formula	space group	system	functional	remark	result
PtIr3La6	P2_1/m	-	r2SCAN	-	states at the Fermi level per eV per atom of its element (La 5d) 0.65; states at the Fermi level per eV per atom of its element (La 4f) 0.063; states at the Fermi level per eV per atom of its element (Ir 5d) 0.12; states at the Fermi level per eV per atom of its element (Pt 5d) 0.11
VTi2Te4	C2/m	-	r2SCAN+rVV10	-	bulk over shear modulus 1.49; longitudinal sound speed 4.12 km/s; transverse sound speed 2.45 km/s; mean sound speed 2.72 km/s; Debye temperature 278 K; minimum lattice thermal conductivity 0.60 W/(m K)
tetragonal Sn(100) grown on hexagonal NbN(10-10)	-	-	r2SCAN+rVV10	-	work of separation 1.11 J/m²; shortest distance across 2.30 Å; contact potential -1.49 eV
CrMgON	P4/mmm	-	HSE06	-	theoretical band gap 1.03 eV
xenotime yttrium(III) phosphate	I4_1/amd	-	r2SCAN	-	electronic permittivity by r2SCAN 3.12
Ca2SnO4	Pbam	-	r2SCAN	-	thermal expansion at 300 K (a) 9.8 ppm/K; thermal expansion at 300 K (b) 10.3 ppm/K; thermal expansion at 300 K (c) 8.9 ppm/K
Sn3Te4	C2/m	-	r2SCAN+rVV10	-	elastic constant (C46) 4.1 GPa
La3KCs2Se6	C2/m	-	r2SCAN	-	volume 35.4 Å³ per atom
AgMg2InTe4	No. 121	substitutional Sm impurity at the Ag site	r2SCAN+rVV10 with HSE06 band edges	further charges may be stable	zero phonon line (hole capture at charge +1) 1.45 eV; relaxation energy (hole capture at charge +1) 0.13 eV; emission peak if radiative (hole capture at charge +1) 1.32 eV; emission width at 300 K (hole capture at charge +1) 0.19 eV
Ti2S	Pnnm	-	r2SCAN	metallic, and in good metals electrons carry most of the heat	electronic thermal conductivity by Wiedemann Franz at 300 K (PBEsol) 8.7 W/(m K); bulk over shear modulus 1.70; longitudinal sound speed 7.60 km/s; transverse sound speed 4.36 km/s; mean sound speed 4.84 km/s; Debye temperature 590 K; minimum lattice thermal conductivity 1.5 W/(m K)
Fm-3m SrSe(100) on I4/mcm RbN3(112), fit 2	-	-	r2SCAN+rVV10 with HSE06 band edges	-	valence offset (film less substrate) 1.85 eV; conduction offset (film less substrate) -0.769 eV
CaGeSeO6	P312	at 300 K	r2SCAN	-	frequency below which heat is carried (50%) 100 cm-1; frequency below which heat is carried (90%) 218 cm-1